Computed values

formula, space group, theory, result
As2SSeBr2, "P21/m, monoclinic", r2SCAN+D3(BJ)-ATM, cell volume (Z = 2) 302.5 Å³
Rb2AuI, "R3m, rhombohedral", r2SCAN meta-GGA, "cell volume (hexagonal axes, Z = 3) 557.9 Å³; volume per atom 46.49 Å³"
Mg4CuTl, "I422, tetragonal", r2SCAN meta-GGA, cell volume (12 atoms) 251.1 Å³
La2Ni2In, "P4/mbm, tetragonal", MACE-MPA-0 (machine-learned potential), cell volume 228.0 Å³; number of formula units Z 2
LiTi2In, "I4/mmm, tetragonal", r2SCAN meta-GGA, cell volume (8 atoms) 142.2 Å³
LaAu4, I4/mmm, r2SCAN+SOC, cell volume (10 atoms) 215.4 Å³
Y2Ni4RhSi3, P-4m2, r2SCAN meta-GGA, cell volume 149.5 Å³; number of formula units Z 1; volume per atom 14.95 Å³
zinc(II) oxide (ZnO), -, PW91, cell volume (4 atoms) 48.56 Å³; volume per atom 12.14 Å³
CuGeAs, "P213, cubic", DFT (PBE), cell volume 211.9 Å³; number of atoms in the cell 12
cadmium diphosphide (CdP2), "I4122, tetragonal", r2SCAN+rVV10, cell volume 264.6 Å³; number of atoms in the cell 12; volume per atom 22.05 Å³
hexagonal WSi2, P6222, r2SCAN+rVV10, cell volume 119.5 Å³; number of atoms in the cell 9
CdHgSSe, "P3m1, trigonal", Stillinger-Weber (force field), cell volume 105.7 Å³; number of atoms in the cell 4
BeF2, P1, r2SCAN+rVV10, cell volume (36 atoms) 551.9 Å³
Mg4AuIn2, "I4/mmm, tetragonal", r2SCAN+rVV10, cell volume (Z = 2) 306.9 Å³; volume per atom 21.92 Å³
Hf3Ti2In, "Cmmm, orthorhombic", HISS, cell volume (12 atoms) 247.2 Å³
Cd2Al, "P-62m, hexagonal", r2SCAN meta-GGA, cell volume (9 atoms) 189.1 Å³; volume per atom 21.01 Å³
Hf2Pt2Se7Te, "P3m1, trigonal", rVV10, cell volume 296.7 Å³; number of formula units Z 1
NaNbO2, P63/mmc, DFT (PBE), cell volume (Z = 2) 89.40 Å³
ScCr6Ge6, "P6/mmm, hexagonal", SevenNet-l3i5 (machine-learned potential), cell volume (13 atoms) 184.0 Å³; volume per atom 14.15 Å³
MgCdZnTe3, "P3m1, trigonal", PET-OMat-S (machine-learned potential), cell volume (Z = 1) 200.7 Å³
manganese disilicide (MnSi2), "Fm-3m, cubic", SCAN, cell volume (Z = 4) 169.0 Å³
Ga2Al3PAs4, "I-4m2, tetragonal", GFN1-xTB (tight binding), cell volume 448.3 Å³; number of formula units Z 2
CaSnPbTe3, "Imm2, orthorhombic", PET-OMAD-S (machine-learned potential), cell volume 386.8 Å³; number of formula units Z 2
cubic lithium iodide, -, LAK, cell volume 228.2 Å³; number of formula units Z 4